DFT (r2SCAN) gives Cu5Pd5B2 [F-43m] a density of states within about 0.4 eV of the Fermi level of 0.297 states/eV per atom.
hybrid DFT (HSE06) predicts that platinum replacing nickel (PtNi) in Ni2ZrHfGe4 [P4mm] (1 in 8) has a density of states within about 0.4 eV of the Fermi level of 0.431 states/eV per atom.
DFT-PBEsol gives Sn3LaP4 [Pm-3m] (remark: doubtful) a density of states within about 0.4 eV of the Fermi level of 0.387 states/eV per atom.
DFT-PBEsol gives lead replacing magnesium (PbMg) in SnFe3Mg2 [R-3m] (1 in 8) a density of states within about 0.4 eV of the Fermi level of 0.847 states/eV per atom, a spin polarisation near the Fermi level of -47.96 % and a largest spin moment on one atom of 2.125 μB.
DFT (r2SCAN) gives N substituting for C in Mg2Sc6C [Fm-3m] (1 in 4) a density of states within about 0.4 eV of the Fermi level of 0.970 states/eV per atom.
hybrid DFT (HSE06) predicts that Al3CuNb2 [P63/mmc] has a density of states within about 0.4 eV of the Fermi level of 0.215 states/eV per atom.
hybrid DFT (HSE06) predicts that In5Ni [Pmma] has a density of states within about 0.4 eV of the Fermi level of 0.327 states/eV per atom.
r2SCAN+rVV10 gives Y6C2PS3 [C2/m] a density of states within about 0.4 eV of the Fermi level of 0.159 states/eV per atom.
HSE12s predicts that W2N3 [P63/mmc] has a density of states within about 0.4 eV of the Fermi level of 0.274 states/eV per atom.
r2SCAN+D3(BJ) gives SnY2CaN [P4/mmm] a density of states within about 0.4 eV of the Fermi level of 0.385 states/eV per atom.
DFT (r2SCAN) gives NiLa2Sb [Pnma] a density of states within about 0.4 eV of the Fermi level of 0.735 states/eV per atom, a shear modulus (Hill average) of 27.58 GPa, a Young's modulus (Hill average) of 71.12 GPa, a Poisson's ratio (Hill average) of 0.289, a longitudinal speed of sound in a polycrystal of 3.692 km/s and a transverse speed of sound in a polycrystal of 2.010 km/s.
HSEsol gives AuCoCaGe2 [I-4m2] a density of states within about 0.4 eV of the Fermi level of 0.279 states/eV per atom, a spin polarisation near the Fermi level of -6.10 % and a largest spin moment on one atom of 1.968 μB.
DFT (r2SCAN) predicts that iodine replacing tellurium (ITe) in BiPd2Te3 [P-3m1] (1 in 18) has a density of states within about 0.4 eV of the Fermi level of 0.474 states/eV per atom.
DFT (r2SCAN) gives NiPdGe [P31m] a density of states within about 0.4 eV of the Fermi level of 0.302 states/eV per atom.
BEEF-vdW gives FeMn3PtNi4 [Imm2] (remark: not the ground state) a density of states within about 0.4 eV of the Fermi level of 1.117 states/eV per atom, a spin polarisation near the Fermi level of 8.31 % and a largest spin moment on one atom of 3.301 μB.
DFT-PBEsol predicts that a neutral Ca vacancy in Sr2CaGa2Ge2 [Immm] (35-atom cell) has a density of states within about 0.4 eV of the Fermi level of 0.311 states/eV per atom.
DFT-PBEsol gives Sr4Zn [I4/mmm] a density of states within about 0.4 eV of the Fermi level of 1.085 states/eV per atom, a shear modulus (Hill average) of 11.27 GPa, a Young's modulus (Hill average) of 27.58 GPa, an elastic constant C11 of 38.57 GPa, an elastic constant C12 of 1.37 GPa and an elastic constant C13 of 10.61 GPa.
DFT (r2SCAN) gives LaRh2NiGa4 [R-3m] a density of states within about 0.4 eV of the Fermi level of 0.440 states/eV per atom.
DFT (r2SCAN) gives a neutral vacancy on the oxygen sublattice (VO) (next to 3 Cd and 1 In) in InCd6CuO8 [P-42m] (32-atom cell) a density of states within about 0.4 eV of the Fermi level of 0.195 states/eV per atom, a spin polarisation near the Fermi level of -50.90 %, a net spin moment of the cell of 1.094 μB and a largest spin moment on one atom of 0.453 μB.
r2SCAN+D3(BJ)+SOC gives nitrogen replacing oxygen (NO) (4-fold site) in BiY6O12 [R-3] (8.33% N) a density of states within about 0.4 eV of the Fermi level of 0.010 states/eV per atom.
DFT (r2SCAN) predicts that Zr4TiVN6 [Amm2] has a density of states within about 0.4 eV of the Fermi level of 0.390 states/eV per atom.
HSE03 gives MgPtPd2 [P4/mmm] a density of states within about 0.4 eV of the Fermi level of 0.636 states/eV per atom.
hybrid DFT (HSE06) predicts that Hg4Pd3Zr [I4/mmm] has a density of states within about 0.4 eV of the Fermi level of 0.589 states/eV per atom.
DFT (r2SCAN) predicts that ruthenium replacing iron (RuFe) in Ni4CoFe [P3m1] (11.1% Ru) has a density of states within about 0.4 eV of the Fermi level of 1.040 states/eV per atom, a spin polarisation near the Fermi level of -70.07 %, a net spin moment of the cell of 65.72 μB and a largest spin moment on one atom of 2.883 μB.
DFT (r2SCAN) predicts that ZrMn2Al5 [I4/mmm] has a density of states within about 0.4 eV of the Fermi level of 0.384 states/eV per atom and a largest spin moment on one atom of 2.971 μB.
GAM gives CuAg2 [P3m1] a density of states within about 0.4 eV of the Fermi level of 0.268 states/eV per atom.
hybrid DFT (HSE06) predicts that Re2Fe2TiSc [Imm2] (remark: doubtful) has a density of states within about 0.4 eV of the Fermi level of 0.376 states/eV per atom, a spin polarisation near the Fermi level of 15.68 % and a largest spin moment on one atom of 3.050 μB.
optB88-vdW predicts that mitrofanovite Pt3Te4 [R-3m] has a density of states within about 0.4 eV of the Fermi level of 0.334 states/eV per atom.
DFT-PBEsol gives aluminum replacing gallium (AlGa) in SnGaCo [F-43m] (1 in 8) a density of states within about 0.4 eV of the Fermi level of 0.697 states/eV per atom.
hybrid DFT (HSE06) predicts that MoNb4Si3C8 [P3m1] has a density of states within about 0.4 eV of the Fermi level of 0.332 states/eV per atom.
r2SCAN+D3(BJ)-ATM predicts that a neutral vacancy on the antimony sublattice (VSb) in Ti2SbS [R3m] (52-atom cell) has a density of states within about 0.4 eV of the Fermi level of 0.647 states/eV per atom.
optB88-vdW gives a neutral silver self-interstitial (Ag_i) in AgRhMg5 [P4/mmm] (28-atom cell) a density of states within about 0.4 eV of the Fermi level of 0.405 states/eV per atom.